Formula & Symmetry & Method & Remark & Result \\
\hline
Sc2AuZn & P4/mmm & DFT-r2SCAN & - & net moment 0.00 μB/formula unit \\
hexagonal TmTa₅B₁₂ & #191 & DFT-r2SCAN & 4f moments left out & total magnetic moment per formula unit 0.00 μB \\
Sn3Ge & Pmc21 & DFT-r2SCAN & - & magnetic moment per formula unit 0.00 μB \\
cubic Co₃InC & #221 & DFT-PBE & - & net magnetic moment 0.00 μB/formula unit \\
cubic TiReCo₄ & #216 & DFT (LDA) & another spin order may be lower & total magnetic moment 2.35 μB/formula unit \\
FeCo2Ni & I-4m2 & DFT-r2SCAN & - & net magnetic moment 7.02 μB per formula unit \\
monoclinic CaY₄N₄ & #10 & DFT-r2SCAN & the magnetic order is undecided & net moment per formula unit 0.34 μB \\
LaY2Co4Ga2 & C2/m & DFT-r2SCAN & - & net magnetic moment per formula unit 5.24 μB \\
orthorhombic Zr₄CrN₅ & #71 & DFT-HSE06 & another spin order may be lower & magnetic moment 3.07 μB per formula unit \\
monoclinic ZrGe₂F₆ & #12 & r2SCAN+D4 & - & magnetic moment per formula unit 0.00 μB \\
hexagonal Ti₂Ge & #189 & r2SCAN+rVV10 & - & net moment 0.00 μB per formula unit \\
triclinic Sr₁₂Co₁₀O₂₇ & #1 & DFT-r2SCAN & the magnetic order is undecided & net moment 4.00 μB per formula unit \\
trigonal PdZr₂Se₂S₄ & #164 & r2SCAN+rVV10 & - & net magnetic moment per formula unit 0.00 μB \\
tetragonal PdCo₈ & #139 & optB88-vdW & - & net magnetic moment per formula unit 13.46 μB \\
cubic Ti₆PtSn & #200 & DFT-r2SCAN & - & net magnetic moment 0.47 μB/formula unit \\
orthorhombic iron monostannide (FeSn) & #65 & DFT-r2SCAN & another spin order may be lower & total magnetic moment 2.26 μB per formula unit \\
tetragonal InGe₂Bi & #122 & r2SCAN+rVV10 & - & total magnetic moment 0.00 μB/formula unit \\
huntite-type yttrium gallium borate & - & r2SCAN+rVV10 & - & total magnetic moment 0.00 μB per formula unit \\
hexagonal Ho₅In₃ & #193 & DFT-r2SCAN & 4f moments left out & net magnetic moment 0.00 μB/formula unit \\
tetragonal titanium beryllide (TiBe₁₂) & #139 & DFT-r2SCAN & - & total spin moment 0.00 μB/formula unit \\
tetragonal Ga₄SbAs₃ & #121 & r2SCAN+rVV10 & - & magnetic moment per formula unit 0.00 μB \\
tetragonal BaSr₂ScSe₄Cl & #140 & DFT-PBE & - & magnetic moment 0.00 μB per formula unit \\
Tc3As & C2/m & DFT-PBEsol & - & total magnetic moment 0.00 μB per formula unit \\
tetragonal Hg₄BrF & #107 & r2SCAN+rVV10 & - & net magnetic moment 0.00 μB/formula unit \\
rock-salt magnesium selenide & - & r2SCAN+rVV10 & - & net moment 0.00 μB per formula unit \\
orthorhombic Cr₂Pd₂AgAu₃ & #69 & DFT-PBEsol & another spin order may be lower & net magnetic moment per formula unit 8.23 μB \\
monoclinic CaNd₂Ga₂O₇ & #9 & DFT-r2SCAN & 4f moments left out & magnetic moment 0.00 μB/formula unit \\
EuCd2P2 & P-3m1 & LAK & - & total magnetic moment per formula unit 7.0 μB \\
Ti3Te2O12 & P312 & DFT-r2SCAN & - & magnetic moment 0.00 μB/formula unit \\
trigonal La₃TiAl₂O₉ & #164 & OFR2 & another spin order may be lower & magnetic moment per formula unit 0.97 μB \\
tetragonal TaMn₃Pd₁₂ & #123 & DFT-r2SCAN & the magnetic order is undecided & magnetic moment 14.21 μB per formula unit \\
triclinic Te₃SeO₈ & #2 & r2SCAN+D4 & - & magnetic moment per formula unit 0.00 μB \\